Simulation summary

When tetragonal CsErO2 (I-42d) is calculated with r²SCAN, the volume of the conventional unit cell (16 atoms) is 369.1 Å³ and the volume per atom is 23.07 Å³.
We ran PET-OMat-S (machine-learned potential) on cubic RbLiTa2O6 (Fm-3m) and found that its unit cell volume is 517.9 Å³ and its number of formula units Z is 4.
When rhombohedral Mg16MnSn15O48 (R3) is calculated with r2SCANh, the unit cell volume (hexagonal axes, Z = 3) is 2659 Å³.
We ran PBEsol on hexagonal Mg2In2O5 (P63/mmc) and found that its cell volume is 233.5 Å³ and its number of atoms in the cell is 18.
When CsThIr4Ge4 (P4mm) is calculated with r²SCAN, the volume of the conventional unit cell (Z = 1) is 220.7 Å³ and the volume per atom is 22.07 Å³.
We ran SevenNet-0 (machine-learned potential) on monoclinic ordered La3P2Se0.5S0.5 (C2/m) and found that its volume of the unit cell is 662.8 Å³ and its number of atoms in the cell is 24.
When monoclinic Ba2(PO4)I (P21/c) is calculated with r²SCAN, the volume of the conventional unit cell (32 atoms) is 725.4 Å³.
When rhombohedral HfSnO4 (R-3m) is calculated with PBEsol, the unit cell volume (hexagonal axes, Z = 3) is 194.9 Å³.
When triclinic Rb6PtGe2O2S6 (P-1) is calculated with rev-vdW-DF2, the unit cell volume (Z = 1) is 447.6 Å³.
We ran LDA on monoclinic BaC2 (C2/m) and found that its unit cell volume (Z = 4) is 262.4 Å³ and its volume per atom is 21.87 Å³.
We ran r²SCAN on PbS2 (I4/mcm) and found that its cell volume (Z = 4) is 285.7 Å³.
When monoclinic Mn2Ni2Au2Ge7 (C2/m) is calculated with PBE, the volume of the conventional unit cell is 429.5 Å³ and the number of atoms in the cell is 26.
When MoAs3 (P21/m) is calculated with r²SCAN, the unit cell volume is 156.2 Å³ and the number of formula units Z is 2.
When orthorhombic Co3Ni5 (Pmm2) is calculated with SevenNet-0 (machine-learned potential), the unit cell volume is 87.24 Å³ and the number of formula units Z is 1.
We ran PBE on cubic Fe (Fm-3m) (remark: doubtful) and found that its cell volume V is 41.25 Å³, its number of atoms in the cell is 4 and its volume per atom is 10.31 Å³.
We ran PBEsol on monoclinic KAgCl3 (C2/c) and found that its unit cell volume (Z = 4) is 554.4 Å³ and its volume per atom is 27.72 Å³.